Crystal	Symmetry	Theory	Result
Sc2Co2Ni15	R-3m	r²SCAN	electric field gradient V_zz at Sc 1.80 ×10²¹ V/m²; EFG asymmetry parameter η at the Sc site 0.00; magnitude of the Sc quadrupole coupling constant 9.59 MHz; max. NQR freq. (Sc) 2.06 MHz; electric field gradient V_zz at Co 0.63 ×10²¹ V/m²; EFG asymmetry parameter η at the Co site 0.00
La3RhIn5	P-62m	r²SCAN	electric field gradient V_zz at La -5.82 ×10²¹ V/m²; EFG asymmetry parameter η at the La site 0.19; magnitude of the La quadrupole coupling constant 29.0 MHz; max. NQR freq. (La) 6.19 MHz; electric field gradient V_zz at Rh -1.97 ×10²¹ V/m²; EFG asymmetry parameter η at the Rh site 0.00
LaSc2In3	P4/mmm	r²SCAN	electric field gradient V_zz at La -6.97 ×10²¹ V/m²; EFG asymmetry parameter η at the La site 0.00; magnitude of the La quadrupole coupling constant 34.7 MHz; max. NQR freq. (La) 7.44 MHz; electric field gradient V_zz at Sc 0.24 ×10²¹ V/m²; EFG asymmetry parameter η at the Sc site 0.00
Ba5PdO	C2/c	r²SCAN	electric field gradient V_zz at O 0.53 ×10²¹ V/m²; EFG asymmetry parameter η at the O site 0.61; magnitude of the O quadrupole coupling constant 0.329 MHz; max. NQR freq. (O) 0.093 MHz
beta-Zr2N2S	-	r²SCAN	electric field gradient V_zz at Zr 4.31 ×10²¹ V/m²; EFG asymmetry parameter η at the Zr site 0.00; magnitude of the Zr quadrupole coupling constant 18.4 MHz; max. NQR freq. (Zr) 5.51 MHz; electric field gradient V_zz at N -0.51 ×10²¹ V/m²; EFG asymmetry parameter η at the N site 0.00
SnSb2Te4	Cmcm	r2SCAN+rVV10	electric field gradient V_zz at Sn 19.4 ×10²¹ V/m²; EFG asymmetry parameter η at the Sn site 0.24; electric field gradient V_zz at Sb 2.45 ×10²¹ V/m²; EFG asymmetry parameter η at the Sb site 0.66; magnitude of the Sb quadrupole coupling constant 32.2 MHz; max. NQR freq. (Sb) 9.02 MHz
RhIr2Pd	R-3m	r²SCAN	electric field gradient V_zz at Rh 1.81 ×10²¹ V/m²; EFG asymmetry parameter η at the Rh site 0.00; electric field gradient V_zz at Pd 2.59 ×10²¹ V/m²; EFG asymmetry parameter η at the Pd site 0.00; magnitude of the Pd quadrupole coupling constant 41.3 MHz; max. NQR freq. (Pd) 12.4 MHz
C12H7CuF5N	P-1	r2SCAN+rVV10	electric field gradient V_zz at N -5.68 ×10²¹ V/m²; EFG asymmetry parameter η at the N site 0.04; magnitude of the N quadrupole coupling constant 2.81 MHz; max. NQR freq. (N) 2.13 MHz; electric field gradient V_zz at Cu -15.4 ×10²¹ V/m²; EFG asymmetry parameter η at the Cu site 0.09